crystal	symmetry	case	theory	remark	result
FeVO4	Cmcm	-	HSE06	-	clamped-ion dielectric permittivity ε(∞) 4.74; RI 2.18; Δn 0.056; below-bandgap Fresnel reflectance 0.137; high-frequency polarizability α_∞ 9.49 Å³ per formula unit
Br5KSn2	I4/mcm	-	r²SCAN and r²SCAN+rVV10	-	clamped-ion dielectric permittivity ε(∞) 4.79; RI 2.19; Δn 0.292; below-bandgap Fresnel reflectance 0.139; high-frequency polarizability α_∞ 32.8 Å³ per formula unit; maximum polar LO phonon wavenumber 187 1/cm
GaLi2Zn	F-43m	-	r²SCAN	-	average interband contribution to Im(ε) in the 800–2500 nm range 12
AmO12Sb5	R-3m	-	r²SCAN	-	magnitude of the Am spin magnetic moment with spin-orbit coupling 5.51 μ_B; net spin magnetic moment including spin–orbit interaction 5.82 μB per formula unit
SrAl2Sb2O7	R32	-	r²SCAN	-	enthalpy of formation -2.53 eV/atom
Cl2Hg3O2	P21/c	holes in the valence band	HSE06 + SOC	-	S at carrier concentration 1e+18 cm⁻³ and T = 900 K 776 μV K⁻¹; S at carrier concentration 1e+19 cm⁻³ and T = 900 K 602 μV K⁻¹; S at carrier concentration 1e+20 cm⁻³ and T = 900 K 404 μV K⁻¹; S at carrier concentration 1e+21 cm⁻³ and T = 900 K 208 μV K⁻¹
Sn4TeS3	Pm	-	r²SCAN+rVV10	-	elastic shear modulus 20.4 GPa; modulus of elasticity 50.1 GPa; Poisson ratio (ν) 0.23; mass density 5.42 g/cm3; bulk modulus −V(∂P/∂V) 29.3 GPa; Ranganathan–Ostoja-Starzewski anisotropy index 1.3
Be2F8K2Sr	R-3m	CB electrons	HSE06 + SOC	-	S at carrier concentration 1e+18 cm⁻³ and T = 600 K -509 μV K⁻¹; S at carrier concentration 1e+19 cm⁻³ and T = 600 K -313 μV K⁻¹; S at carrier concentration 1e+20 cm⁻³ and T = 600 K -135 μV K⁻¹
AsGaSr	Pnma	-	r²SCAN+rVV10	-	magnitude of the Ga quadrupole coupling constant 26.8 MHz; max. NQR freq. (Ga) 13.8 MHz; EFG V_zz (As) 19.3 ×10²¹ V/m²; electric field gradient asymmetry η at the arsenic nucleus 0.33; magnitude of the As quadrupole coupling constant 145 MHz; max. NQR freq. (As) 74.0 MHz
Ga2GeP4Zn	I-4	-	r²SCAN	-	mass density 4.15 g/cm3; decomposition energy (negative if stable) 8 meV atom⁻¹; cohesive energy 3.47 eV/atom
Ba3Sn2Sb4	C2/m	-	HSE06	-	theoretical energy gap 0.00 eV
BaMgO2	P4/nmm	at 16 GPa	HSE06	-	volume 13.3 Å^3/atom
ZrSiSe	P4/nmm	-	r²SCAN + SOC	The undoped crystal's own electrons and holes change the coefficient by 10 μV/K or more up to 10²⁰ per cm³ at 300 K, up to 10²⁰ at 600 K and up to 10²¹ at 900 K, and the second set's often at heavier doping and lower temperature too. Those values hang on the overlap, and on giving electrons and holes the same relaxation time. r2SCAN can close a real gap. HSE06 gives these bands no gap	intrinsic a-axis conductivity per unit relaxation time (σ_a/τ) at T = 300 K 89 ×10¹⁸ per Ω m s; intrinsic a-axis conductivity per unit relaxation time (σ_a/τ) at T = 600 K 130 ×10¹⁸ per Ω m s; intrinsic a-axis conductivity per unit relaxation time (σ_a/τ) at T = 900 K 170 ×10¹⁸ per Ω m s; undoped electrical conductivity over relaxation time along the c axis at 300 K 28 ×10¹⁸ per Ω m s; undoped electrical conductivity over relaxation time along the c axis at 600 K 32 ×10¹⁸ per Ω m s; undoped electrical conductivity over relaxation time along the c axis at 900 K 37 ×10¹⁸ per Ω m s
aluminum monotelluride (AlTe)	Fm-3m	-	r²SCAN	-	length of lattice vector a 5.839 Å; mass density 5.158 g/cm3; average nearest-neighbour interatomic distance 2.919 Å; average distance from Al to its 6 nearest neighbors 2.919 Å
Fe3Si2	R-3m	-	r²SCAN	-	maximum local moment m_max 2.21 μ_B; volume magnetization μ_0M 0.00 T; magnitude of the spin polarization at the Fermi level 0.00 %; energy advantage of parallel spin alignment over the best alternative arrangement -34 meV per magnetic atom
Ag2Au2Zn5	C2/m	-	r²SCAN	-	reflectance at a wavelength of 450 nm 70 %; reflectance at a wavelength of 550 nm 73 %; reflectance at a wavelength of 633 nm 77 %; reflectance at a wavelength of 650 nm 79 %